When MoNb2Si6 in No. 21 is calculated with mBEEF (remark: doubtful: it includes the strain energy of another functional's geometry), the formation energy from the elements is -0.4 eV atom⁻¹.